{"formula": "Zr₈Mo₄O₁₆(NO₄)(PO₄)₇", "sg": "P1", "xc": "DFT-HSE06", "computed smallest direct gap [eV]": 4.70, "computed band gap with SOC [eV]": 4.69, "density [g/cc]": 3.33, "E_hull (compound itself excluded from the hull) [meV atom⁻¹]": 34}
{"formula": "BaMgNiF₆", "sg": "P-31c", "xc": "DFT-HSE06", "computed smallest direct gap [eV]": 6.57}